{"compound": "CoMgCuF₆", "space_group": "C2/c, monoclinic", "system": "at 600 K", "method": "r²SCAN+U", "frequency below which heat is carried (50%) [cm-1]": 77, "frequency below which heat is carried (90%) [cm-1]": 243}
{"compound": "CaGeF", "space_group": "R3̄m, rhombohedral", "system": "at 300 K", "method": "r2SCAN meta-GGA", "frequency below which heat is carried (50%) [cm-1]": 63, "frequency below which heat is carried (90%) [cm-1]": 151}